compound, theory, remark, high-frequency dielectric constant, zero-frequency dielectric constant
amorphous Ta50Si43Ti7 oxide, r2SCAN+rVV10, a learned potential made the glass, 3.35, 10.3
amorphous Ge0.4Te0.42Se0.18, r2SCAN+rVV10, a learned potential made the glass, 14.7, 28.9
amorphous As27Te29S27Se17, r2SCAN+rVV10, a learned potential made the glass, 10.2, 19.7
amorphous Ge0.27Te0.23S0.5, r2SCAN+rVV10, a learned potential made the glass, 5.79, 8.31
amorphous In0.84Zn0.16O1.42, r2SCAN+rVV10, a learned potential made the glass, 4.54, 16.7
amorphous Hf0.48Al0.4Zr0.12O1.8, r2SCAN+rVV10, a learned potential made the glass, 3.91, 17.2
amorphous Zn0.67W0.2Ge0.13O1.53, r2SCAN+rVV10, a learned potential made the glass, 3.81, 14.0
amorphous Al2TiO5, r2SCAN+rVV10, a learned potential made the glass, 3.70, 14.6
amorphous In0.74Zn0.26O1.37, r2SCAN+rVV10, a learned potential made the glass, 4.55, 16.1
amorphous Ge6S57Se37, r2SCAN+rVV10, a learned potential made the glass, 5.33, 6.22
amorphous Zr0.9La0.1O1.95, r2SCAN+rVV10, a learned potential made the glass, 4.73, 25.2
"amorphous tantalum silicon aluminum oxide (Si/(Ta+Si+Al) = 0.23, Al/(Ta+Si+Al) = 0.08)", r2SCAN+rVV10, a learned potential made the glass, 3.52, 12.5